| Compound | Space group | Case | Functional | Remark | Result |
|---|---|---|---|---|---|
| TiTa3Mn2 | P4/mmm | - | r²SCAN | - | second-order elastic constant C11 414 GPa; second-order elastic constant C12 108 GPa; second-order elastic constant C13 134 GPa; second-order elastic constant C33 312 GPa; second-order elastic constant C44 96.0 GPa; second-order elastic constant C66 71.9 GPa |
| CaCuGe | P4/nmm | - | r²SCAN | - | lowest zone-center optical phonon frequency (negative if imaginary) 75.46 cm⁻¹ |
| WRu3 | Pmmn | - | r²SCAN | - | intensity reflection coefficient at 450 nm 63 %; intensity reflection coefficient at 550 nm 62 %; intensity reflection coefficient at 633 nm 63 %; intensity reflection coefficient at 650 nm 64 % |
| AgRuAu2 | I-4m2 | - | SevenNet-0 (machine-learned potential) | doubtful: it relaxed to a cell whose proportions differ from the given one's by over 8% | lowest zone-center optical phonon frequency (negative if imaginary) 69.58 cm⁻¹ |
| Ca3In2(SeO3)6 | R-3c | - | HSE06 | - | theoretical direct gap Eg^dir 5.32 eV; bandgap calculated with spin–orbit coupling (SOC) 5.27 eV |
| MgCdZnTe3 | Cm | - | r²SCAN | - | electron band mass 0.14 m0 |
| NaTlMgBr6 | P-31c | - | r2SCAN+rVV10 | - | energy above the hull (EAH) 13 meV/atom; cohesive energy Ec 2.79 eV atom⁻¹; ρ 4.60 g/cm3; formation energy with SOC -1.203 eV atom⁻¹ |
| BaCO3 | Pmmn | at 300 K | r²SCAN | - | cutoff frequency for 50% of the phonon heat transport 56 cm⁻¹; cutoff frequency for 90% of the phonon heat transport 197 cm⁻¹ |
| NaYSiS4 | P2_1/m | - | r2SCAN shifted to the HSE06 gap | - | static refractive index n(0) 2.20; clamped-ion dielectric permittivity ε(∞) 4.82; real refractive index (589 nm) 2.28; static electronic birefringence 0.073; birefringence at 589 nm 0.086; constringence 20 |
| CuAl2-type AgIn2 | - | at 1 GPa | HSE06 | - | lowest zone-center optical phonon frequency (negative if imaginary) 53.99 cm⁻¹ |
| Sc3Ni2Si4(100) | Pnma | terminated by a half-occupied layer of Sc over Sc | r²SCAN | - | scalar surface stress ½ Tr f (positive if tensile) 1.0 N/m |
| SrCo(PO4)2 | P-1 | - | r2SCAN+U | - | distance between the nearest phosphorus and oxygen atoms 1.50 Å; distance between the nearest cobalt and oxygen atoms 1.82 Å; distance between the nearest strontium and oxygen atoms 2.45 Å |